First-principles data

Compound  Space group  Method  Remark  Magnetic moment per atom [Bohr magnetons per atom]
hexagonal Al2Ni3Ca  No. 191  DFT-r2SCAN  -  0.00
KFeAsO4  R-3  r2SCAN+U  -  0.00
KLaFeO3Cl  P4/nmm  r2SCAN+U  -  0.00
monoclinic VCoO3F  No. 11  r2SCAN+U  -  0.00
NaCdP  P63/mmc  DFT-r2SCAN  -  0.00
trigonal VBr2  No. 164  LDA+U  not the ground state  1.00
WC-type ZrS  No. 187  DFT-r2SCAN  -  0.00
cubic SnRh2Mg  No. 225  DFT-r2SCAN  -  0.00
triclinic MoSe2O7  No. 1  DFT-r2SCAN  -  0.00
orthorhombic ScSCl  No. 59  r2SCAN+D4  -  0.00
orthorhombic Na4P2O7  No. 19  DFT-r2SCAN  -  0.00
orthorhombic LiSbS2  No. 36  r2SCAN+rVV10  -  0.00
tetragonal InBiSe2  No. 123  r2SCAN+rVV10  -  0.00
monoclinic RhCsF4  No. 15  DFT-r2SCAN  -  0.00
monoclinic TaCuLi2O4  No. 12  DFT-r2SCAN  -  0.00
monoclinic LaCN2Cl  No. 11  DFT-r2SCAN  -  0.00